Q: What does MACE-MPA-0 (machine-learned potential) give for hexagonal InHf5 (No. 189)?
A: The volume of the conventional unit cell is 132.4 Å³ and the number of formula units Z is 1.

Task: estimate the r²SCAN result for triclinic CaSr7Si4S16 (No. 1).
Answer: volume of the conventional unit cell 685.7 Å³, number of formula units Z 1 and volume per atom 24.49 Å³

Q: What does GGA-PBE give for tetragonal Ge2STe (No. 123)?
A: The volume of the conventional unit cell is 95.23 Å³ and the number of atoms in the cell is 4.

Task: estimate the HSE12s result for cubic In2CoPd (No. 225).
Answer: volume of the conventional unit cell 276.4 Å³ and number of formula units Z 4

Q: What does r²SCAN give for monoclinic Al6Ga11ZnNi18 (No. 6)?
A: The volume of the conventional unit cell is 426.2 Å³ and the number of atoms in the cell is 36.

Q: What does rev-vdW-DF2 give for tetragonal Al5CuNi3Ru (No. 99)?
A: The volume of the conventional unit cell (Z = 1) is 125.9 Å³ and the volume per atom is 12.59 Å³.

Q: What does r²SCAN give for orthorhombic Na2ClO4F (No. 46)?
A: The volume of the conventional unit cell is 451.5 Å³ and the number of formula units Z is 4.

Task: estimate the GGA-PBE result for cubic In4P3N (No. 215).
Answer: volume of the conventional unit cell (Z = 1) 188.3 Å³

Q: What does r2SCAN+SOC give for Y2NS (R3m)?
A: The volume of the conventional unit cell (hexagonal axes) is 215.2 Å³ and the number of formula units Z is 3.

Task: estimate the r2SCAN+rVV10 result for NH3 (P213).
Answer: volume of the conventional unit cell (Z = 4) 116.8 Å³

Q: What does r2SCAN+rVV10 give for trigonal La2Ba2O5 (No. 164)?
A: The volume of the conventional unit cell (9 atoms) is 174.4 Å³ and the volume per atom is 19.38 Å³.

Q: What does MACE-MPA-0 (machine-learned potential) give for CdZnSn2O6 (R3)?
A: The volume of the conventional unit cell (hexagonal axes, 30 atoms) is 379.7 Å³.

Q: What does GGA-PBEsol give for hexagonal Mn3LaGe2 (No. 194)?
A: The volume of the conventional unit cell (12 atoms) is 199.3 Å³.

Q: What does r2SCAN+rVV10 give for Nd2GeCl2 (P-3m1)?
A: The volume of the conventional unit cell is 141.5 Å³ and the number of atoms in the cell is 5.

Task: estimate the r²SCAN result for Cd5SSe3Te (R3m).
Answer: volume of the conventional unit cell (hexagonal axes) 704.0 Å³ and number of formula units Z 3

Q: What does r²SCAN give for monoclinic CdZnBe2S4 (No. 7)?
A: The volume of the conventional unit cell is 287.2 Å³ and the number of formula units Z is 2.